Calculated properties

r2SCAN meta-GGA predicts that alpha-Ca₂O₇P₂ (remark: without LO-TO splitting) has a highest Γ-point phonon frequency of 1202 1/cm.

r2SCAN meta-GGA gives Ru3IrO8 (space group Immm) (remark: without LO-TO splitting) a highest Γ-point phonon frequency of 706 1/cm.